Calculated properties

DFT-r2SCAN predicts that AuPd$_{3}$La$_{2}$P$_{4}$ (space group P$\bar{4}$m2) has an average DOS within approximately ±0.4 eV of the Fermi level of 0.325 states/eV per atom.

DFT-r2SCAN gives Cr$_{4}$Mo$_{3}$V (space group Pmmm) a T$_{Curie}$ of 899 K and a T$_{ord}$ (mean field) of 1300 K.

DFT-r2SCAN gives TaNiB (space group Cmcm) a Fermi-level density of states g(E$_{F}$) in the presence of SOC of 0.33 per eV per atom and a cohesive energy with SOC of 6.73 eV per atom.

r2SCANh gives TaSn$_{14}$AlCa$_{16}$O$_{48}$ (space group P$\bar{1}$) (NSP calculation) a density of 5.62 g/cm³.

DFT-HSE06 predicts that interstitial Ti in TiSn7O16 (space group Immm) (remark: further charges may be stable) has a transition level ε(3+/4+) measured from the VBM of 1.90 eV, a transition level ε(3+/4+) measured down from the CBM of 1.49 eV, a transition level ε(2+/3+) measured from the VBM of 2.85 eV, a transition level ε(2+/3+) measured down from the CBM of 0.54 eV, a transition level ε(1+/2+) measured from the VBM of 3.33 eV and a transition level ε(1+/2+) measured down from the CBM of 0.06 eV.

r2SCAN with spin–orbit coupling predicts that Co$_{10}$YLa (space group Pmmm) has a MAE density of 1.57 MJ/m³, a magnetic anisotropy energy (MAE) of 0.17 meV per magnetic atom, an anisotropy field of 3.7 T, a dimensionless magnetic hardness (κ) of 1.32, a BH_max limit of 226 kJ/m³ and a spin part of the magnetisation of 1.07 T.

DFT (LDA) gives CdLiSBr (space group P3m1) a K$_{0}$ of 41 GPa.

DFT-r2SCAN gives Ba2Cu3AgO4 (space group C2/m) (at 1.5 GPa) a volume of 17 A^3/atom.

DFT-r2SCAN predicts that Hf$_{6}$GeSb$_{2}$ (space group P$\bar{6}$2m) has a Fermi-level density of states g(E$_{F}$) in the presence of SOC of 0.33 per eV per atom.

WC predicts that Ti5Ni3 (space group P4/mmm) has an average DOS within approximately ±0.2 eV of the Fermi level of 1.082 states/eV per atom.

DFT-HSE06 predicts that CdMg4O5 (space group I4/mmm) has a computed lowest direct bandgap of 4.506 eV.

DFT-r2SCAN predicts that AlPtPdSc (space group F$\bar{4}$3m) has an interband ε$_{2}$ at 3 eV of 5.8 and an interband ε$_{2}$ at 5 eV of 7.8.

DFT-HSE06 gives Cl replacing O (Cl$_{O}$) in Al$_{2}$SnB$_{2}$O$_{6}$F$_{2}$ (space group I4$_{1}$/amd) (32i Wyckoff site with reduced coordinates (0.1, 0.13, 0.72)) a transition level ε(0/1+) measured from the VBM of 3.69 eV, a donor ionization energy (0/1+) of 1.64 eV, an acceptor ionization energy (1−/0) of 3.74 eV and a transition level ε(1−/0) measured down from the CBM of 1.59 eV.

DFT (LDA) gives β-As2Te3 (space group R-3m) (-4.5% uniaxial strain along [0001], other dimensions held) a lowest zone-centre optic mode frequency (negative when imaginary) of 52.52 cm-1.

DFT-r2SCAN gives Mo$_{3}$Sc$_{2}$Si$_{4}$ (space group Pnma) a G-modulus of 110 GPa, an elastic modulus of 274 GPa, a Poisson coefficient of 0.24, a density of 5.82 g/cm³, an incompressibility K of 178 GPa and a universal anisotropy factor A$_{U}$ of 0.09.

HSE06+BSE predicts that wurtzite BeO (space group P63mc) (-0.75% biaxial strain in the (11-20) plane) has an E$_{b}$ (lowest direct exciton) of 0.668 eV, a lowest bright exciton energy of 8.969 eV and an index of refraction n at a wavelength of 589 nm accounting for electron-hole attraction of 1.791. Experiment gives unstrained BeO (hexagonal, P63mc) a refractive index of 1.719 (293 K). Experiment gives unstrained BeO (wurtzite, P63mc) an exciton binding energy of 175 meV.

DFT-PBEsol gives a (010) film of Zr3Pt3ZnAl2 (about 12 Å thick ({10-10} on the underlying hexagonal axes), with Pd for the outermost Pt) a mean NN distance of 2.638 Å, a vertical height h between the lowest and highest atoms of 10.48 Å and a distance from a substituted site to the nearest host atom in the film of 2.622 Å.

DFT-HSE06 predicts that RhScLiSb (space group F$\bar{4}$3m) has a volume of 16 A^3/atom.

DFT-r2SCAN gives La3CuO2S3 (space group Pnma) (at 600 K) a phonon thermal conductivity of 1.6 W/mK, a monoisotopic lattice thermal conductivity of 1.6 W/mK, a lattice thermal conductivity including grain-boundary scattering (100 nm grains) of 1.3 W/mK, a phonon thermal diffusivity of 0.76 mm²/s, a ρc_v of 2.09 MJ/(m³ K) and a heat-capacity-weighted phonon–phonon linewidth in per cent of frequency of 5.8.

DFT-r2SCAN predicts that a (100) slab of GaRhCoMn (space group F$\bar{4}$3m) (MnGa-terminated, with CoRh beneath) has a work function φ of 3.3 eV.

r2SCAN+rVV10 gives PtNi$_{3}$Se$_{8}$ (space group R$\bar{3}$m) a minimum Ni–Se interatomic distance of 2.39 Å and a minimum Pt–Se interatomic distance of 2.48 Å.

DFT-r2SCAN gives In$_{3}$RuSc$_{2}$ (space group P6$_{3}$/mmc) an electron occupation of the 5p subshell per indium atom of 2.4 and an occupied In 5p band center relative to the Fermi level of -3.12 eV.

DFT-r2SCAN predicts that TeOF$_{2}$ (space group P2$_{1}$) has an electron density-of-states effective mass of 2.5 m_e, an effective density of states in the conduction band at 300 K of 1e+20 cm⁻³, a ΔE to next CB of 0.14 eV, an effective mass (holes) of 3.3 m_e, a valence-band density-of-states effective mass of 4.0 m_e and an effective DOS N$_{v}$ (T = 300 K) of 2e+20 cm⁻³.

DFT-r2SCAN predicts that SrZnP (space group Pnma) has a mean Bader effective charge Q$_{B}$ of Sr of 1.43 e, a mean Bader effective charge Q$_{B}$ of Zn of 0.08 e and a mean Bader effective charge Q$_{B}$ of P of -1.50 e.